{"formula": "IrP3O9", "sg": "P-1", "xc": "HSE", "clamped-ion dielectric permittivity ε(∞)": 2.65, "n": 1.63, "birefringence magnitude": 0.105, "below-bandgap Fresnel reflectance": 0.057, "electronic dipole polarizability [Å³ per formula unit]": 15.3}
{"formula": "BaLaMnNbO6", "sg": "P1", "xc": "r2SCAN+U and HSE06", "clamped-ion dielectric permittivity ε(∞)": 4.57, "phonon contribution to the static permittivity": 27.5, "n": 2.14, "birefringence magnitude": 0.032, "below-bandgap Fresnel reflectance": 0.132, "electronic dipole polarizability [Å³ per formula unit]": 17.8}
{"formula": "LiY3Si2O8F2", "sg": "C2/c", "xc": "r²SCAN", "clamped-ion dielectric permittivity ε(∞)": 3.10, "phonon contribution to the static permittivity": 9.22, "n": 1.76, "birefringence magnitude": 0.037, "below-bandgap Fresnel reflectance": 0.076, "electronic dipole polarizability [Å³ per formula unit]": 18.5}
{"formula": "MgZnSeS", "sg": "R3m", "xc": "HSE", "clamped-ion dielectric permittivity ε(∞)": 4.79, "n": 2.19, "birefringence magnitude": 0.057, "below-bandgap Fresnel reflectance": 0.139, "electronic dipole polarizability [Å³ per formula unit]": 12.1}